DFT results

According to DFT-r2SCAN, tetragonal Cu$_5$SnGe (space group P4/mmm) has a number of 4s electrons per germanium atom in filled states of 1.5, a mean energy of the filled germanium 4s states measured from the Fermi level of -9.55 eV, a number of 4p electrons per germanium atom in filled states of 3.6 and a mean energy of the filled germanium 4p states measured from the Fermi level of -3.92 eV.